First-principles data

compound & symmetry & method & remark & result \\
\hline
monoclinic La2C2F & C2/c, no. 15 & DFT-r2SCAN & - & Drude plasma frequency 2.65 eV; rms electron group velocity at E_F 4.71 ×10⁵ m/s; bulk resistivity × electron mean free path 35.4 ×10⁻¹⁶ Ω m²; ħω_p,min 0.68 eV; largest principal plasma frequency 3.90 eV; ρλ along the most favorable axis 18.6 ×10⁻¹⁶ Ω m² \\
amorphous Ta-Ni-B-W (26 at.% Ni, 22 at.% B and 14 at.% W, balance Ta) & - & DFT-r2SCAN & a learned potential made the glass; this method failed its lab check & κ_total at room temperature 4.62 W/(m·K); electronic thermal conductivity at room temperature 4.14 W/(m·K); κ_L(300 K) 0.47 W/(m·K) \\